Calculations on Ta₂Am₅O₁₂ in C2/m, no. 12 with r2SCAN meta-GGA yield a states at Fermi level with spin-orbit coupling of 0.55 per eV per atom.

Calculations on AuY₆Sb₂ in P6̄2m, no. 189 with r2SCAN+rVV10 yield a states at Fermi level with spin-orbit coupling of 0.62 per eV per atom.

Calculations on CrMo₂W in P4/mmm, no. 123 with r2SCAN meta-GGA yield a states at Fermi level with spin-orbit coupling of 0.46 per eV per atom.

Calculations on NbHfSi in Pnma, no. 62 with r2SCAN meta-GGA yield a states at Fermi level with spin-orbit coupling of 0.52 per eV per atom and a cohesive energy with spin-orbit coupling of 6.45 eV/atom.

Calculations on GaIr₂LaSi in P4/nmm, no. 129 with r2SCAN meta-GGA yield a states at Fermi level with spin-orbit coupling of 0.61 per eV per atom.

Calculations on Ag2V3TeS6 in Pm with r2SCAN meta-GGA yield a states at Fermi level with spin-orbit coupling of 0.17 per eV per atom.

Calculations on ThSiS in I4/mmm, no. 139 with r2SCAN meta-GGA yield a states at Fermi level with spin-orbit coupling of 0.16 per eV per atom.

With r2SCAN meta-GGA, we obtain for InBaTeO₆ in P312, no. 149 a states at Fermi level with spin-orbit coupling of 0.68 per eV per atom.

With r2SCAN meta-GGA, we obtain for Pt₂CaSi₄ in Pnma, no. 62 a states at Fermi level with spin-orbit coupling of 0.10 per eV per atom and a cohesive energy with spin-orbit coupling of 5.04 eV/atom.

With r2SCAN meta-GGA, we obtain for Bi₄Rh₆La in P6̄m2, no. 187 a states at Fermi level with spin-orbit coupling of 0.57 per eV per atom.

Calculations on LaRuIr2Al4 in R-3m with r2SCAN meta-GGA yield a states at Fermi level with spin-orbit coupling of 0.42 per eV per atom and a cohesive energy with spin-orbit coupling of 5.48 eV/atom.

Calculations on SnPt₇P₂ in I4/mmm, no. 139 with r2SCAN meta-GGA yield a states at Fermi level with spin-orbit coupling of 0.30 per eV per atom.

With r2SCAN meta-GGA, we obtain for In15Bi in P-6m2 a states at Fermi level with spin-orbit coupling of 0.47 per eV per atom.

With r2SCAN meta-GGA, we obtain for PtAg5Au4 in P4/mmm a states at Fermi level with spin-orbit coupling of 0.29 per eV per atom.

With r2SCAN meta-GGA, we obtain for Ce5PuP6 in C2/m a states at Fermi level with spin-orbit coupling of 1.15 per eV per atom.

Calculations on Zn₂Cu₂Sr₃Sb₄ in P3̄m1, no. 164 with r2SCAN+rVV10 yield a states at Fermi level with spin-orbit coupling of 0.02 per eV per atom.

With r2SCAN meta-GGA, we obtain for Au₅Hf in C2/m, no. 12 a states at Fermi level with spin-orbit coupling of 0.43 per eV per atom.

With r2SCAN meta-GGA, we obtain for AuSc₂Y in Cmcm, no. 63 a states at Fermi level with spin-orbit coupling of 0.86 per eV per atom.

Calculations on Bi₈Pt₃Co in P2/m, no. 10 with r2SCAN+rVV10 yield a states at Fermi level with spin-orbit coupling of 0.33 per eV per atom.

Calculations on Au₃RhNb₁₀Ta₂ in Pmmm, no. 47 with r2SCAN meta-GGA yield a states at Fermi level with spin-orbit coupling of 1.31 per eV per atom.

With r2SCAN meta-GGA, we obtain for Pt₆Ba₂GeAs in R3̄m, no. 166 a states at Fermi level with spin-orbit coupling of 0.42 per eV per atom.

Calculations on Pt₄RhCa₂Ge₃ in P4̄m2, no. 115 with r2SCAN meta-GGA yield a states at Fermi level with spin-orbit coupling of 0.53 per eV per atom.

Calculations on CoPrSb₂ in P4/nmm, no. 129 with r2SCAN meta-GGA (remark: 4f levels left out) yield a states at Fermi level with spin-orbit coupling of 0.40 per eV per atom.

With r2SCAN meta-GGA, we obtain for Pt₂Ru in Immm, no. 71 a states at Fermi level with spin-orbit coupling of 1.20 per eV per atom and a cohesive energy with spin-orbit coupling of 5.44 eV/atom.

Calculations on Al₆IrLa in P4/mmm, no. 123 with r2SCAN meta-GGA yield a states at Fermi level with spin-orbit coupling of 0.31 per eV per atom and a cohesive energy with spin-orbit coupling of 4.57 eV/atom.

Calculations on Sn₂MnHf₅ in I4/mcm, no. 140 with r2SCAN meta-GGA yield a states at Fermi level with spin-orbit coupling of 0.59 per eV per atom.

Calculations on Bi₃CaBa in Pnna, no. 52 with r2SCAN+rVV10 yield a states at Fermi level with spin-orbit coupling of 0.27 per eV per atom.

With r2SCAN meta-GGA, we obtain for Zn₂Hf₂Mg in P4/mbm, no. 127 a states at Fermi level with spin-orbit coupling of 0.69 per eV per atom and a cohesive energy with spin-orbit coupling of 3.48 eV/atom.

With r2SCAN meta-GGA, we obtain for Sn₂Au₅Ba in Immm, no. 71 a states at Fermi level with spin-orbit coupling of 0.38 per eV per atom.

With r2SCAN+rVV10, we obtain for AgSrTe₂ in I4/mmm, no. 139 a states at Fermi level with spin-orbit coupling of 0.11 per eV per atom.

Calculations on Au₄CuTi in Pmmm, no. 47 with r2SCAN meta-GGA yield a states at Fermi level with spin-orbit coupling of 0.52 per eV per atom.

With r2SCAN meta-GGA, we obtain for Cu₂PbRb₃F₉ in P3̄m1, no. 164 a states at Fermi level with spin-orbit coupling of 0.12 per eV per atom.